{"formula": "Gd3ScO6", "sg": "Cmc2_1", "xc": "r²SCAN", "Ps [μC/cm2]": 24.7, "upper-bound estimate of the polarization reversal barrier Eb [meV/atom]": 92.0, "upper bound on the polar well depth [meV/atom]": 92.0, "upper bound on the ideal switching field [MV/cm]": 98.7, "energy of the nonpolar reference structure relative to the polar phase [meV/atom]": 92.0}
{"formula": "ReNCl4", "sg": "I4", "xc": "r2SCAN+rVV10", "remark": "The polarisation is more than these shifts could carry, so its branch is doubtful", "Ps [μC/cm2]": 57.6, "upper-bound estimate of the polarization reversal barrier Eb [meV/atom]": 120, "upper bound on the polar well depth [meV/atom]": 120, "upper bound on the ideal switching field [MV/cm]": 38.8, "energy of the nonpolar reference structure relative to the polar phase [meV/atom]": 120}